{"formula": "Al9Nb2Ta", "sg": "C2/m", "xc": "MACE-MPA-0 (machine-learned potential)", "heat of formation [eV atom⁻¹]": -0.41}
{"formula": "SnPt3Ni", "sg": "Pnma", "xc": "r²SCAN", "heat of formation [eV atom⁻¹]": -0.29}
{"formula": "Cu4Y3LuGe4", "sg": "P63mc", "xc": "r2SCAN+rVV10", "heat of formation [eV atom⁻¹]": -0.76}
{"formula": "Mg0.375Zn0.625Se", "sg": "P63mc", "case": "random alloy", "xc": "r2SCAN+rVV10", "heat of formation [eV atom⁻¹]": -1.05}
{"formula": "Zr3Pb", "sg": "P63/mmc", "xc": "r²SCAN", "heat of formation [eV atom⁻¹]": -0.23}
{"formula": "Dy2CBrCl", "sg": "P3m1", "xc": "r2SCAN+rVV10", "heat of formation [eV atom⁻¹]": -1.73}
{"formula": "Al4Ag4Sr3", "sg": "Immm", "xc": "r²SCAN", "heat of formation [eV atom⁻¹]": -0.25}
{"formula": "AuSc2Y", "sg": "Immm", "xc": "r²SCAN", "heat of formation [eV atom⁻¹]": -0.45}